Calculated properties

DFT-r2SCAN gives monoclinic Ca3IrO5 (C2/c) (remark: the magnetic order is undecided) a magnetic moment per formula unit of 0.33 μB.